PET-MAD-S 1.6 (machine-learned potential) run on CsTlTcFCl₅ (Imm2) finished: cell volume V (18 atoms) = 491.4 Å³
SevenNet-0 (machine-learned potential) run on MgZnFe₂F₁₀ (C2) (remark: not the ground state) finished: cell volume V = 363.2 Å³, number of atoms in the cell = 28
PBEsol run on Mo2CP (P63/mmc) finished: cell volume V (Z = 2) = 98.43 Å³, volume per atom = 12.30 Å³
PBEsol run on ZnOsPd₆ (P4/mmm) finished: cell volume V (Z = 1) = 114.2 Å³
PBE run on PbGeP2 (I-42d) finished: cell volume V (Z = 4) = 398.9 Å³
r2SCAN run on rock-salt TiN finished: cell volume V = 75.76 Å³, number of atoms in the cell = 8
MACE-MPA-0 (machine-learned potential) run on ScPb₂AsO₆ (P4/mmm) finished: cell volume V = 130.8 Å³, number of formula units Z = 1
r2SCAN+rVV10 run on Tl₂BiAuCl₆ (P1) finished: cell volume V = 289.8 Å³, number of formula units Z = 1
vdW-DF-cx run on SnTe (R3̄m) finished: cell volume V (hexagonal axes) = 388.1 Å³, number of formula units Z = 6, volume per atom = 32.34 Å³
SevenNet-l3i5 (machine-learned potential) run on Li₂O (P4₂/mnm) finished: cell volume V (Z = 2) = 58.88 Å³
r2SCAN run on CaFe(CN)₂ (R3̄m) finished: cell volume V (hexagonal axes) = 281.2 Å³, number of formula units Z = 3, volume per atom = 15.62 Å³
r2SCAN run on zinc-blende ZnSe (F4̄3m) finished: cell volume V (Z = 4) = 181.8 Å³
MACE-MPA-0 (machine-learned potential) run on NiAs-type ScTe (P6₃/mmc) finished: cell volume V = 102.4 Å³, number of formula units Z = 2, volume per atom = 25.61 Å³
SevenNet-0 (machine-learned potential) run on C15 HfZn₂ (Fd3̄m) finished: cell volume V (24 atoms) = 398.1 Å³, volume per atom = 16.59 Å³
PBE run on AuCrTe₂ (P3̄m1) finished: cell volume V (4 atoms) = 95.46 Å³, volume per atom = 23.87 Å³
rigid-ion Morse (force field) run on GeSi₃O₈ (Pmmm) finished: cell volume V = 103.4 Å³, number of formula units Z = 1
revTPSS run on OsPd₁₂Pt₁₂Cu₇ (Pm3̄m) finished: cell volume V = 449.6 Å³, number of formula units Z = 1
LDA run on tetragonal AgInS₂ finished: cell volume V (Z = 4) = 373.9 Å³
r2SCAN run on IrPt (Pm3̄m) finished: cell volume V (2 atoms) = 30.25 Å³
PBEsol run on Al₂ScInN₄ (R3m) finished: cell volume V (hexagonal axes) = 242.7 Å³, number of formula units Z = 3
LDA run on Mg2ScAu (P4mm) finished: cell volume V = 77.01 Å³, number of atoms in the cell = 4
PBEsol run on bcc W finished: cell volume V (2 atoms) = 31.36 Å³, volume per atom = 15.68 Å³
r2SCAN run on L-Mg₂NF finished: cell volume V = 173.8 Å³, number of atoms in the cell = 16
r2SCAN run on CsAc₂CuSeS₃ (Cmcm) finished: cell volume V = 976.0 Å³, number of formula units Z = 4, volume per atom = 30.50 Å³